With DFT-HSE06, we obtain for LaEuH5 (I4_1md) a computed band gap in one spin channel of 2.06 eV.

Calculations on Rb3NaCa2F9 (P-3m1) with DFT-HSE06 yield a computed band gap in one spin channel of 8.97 eV.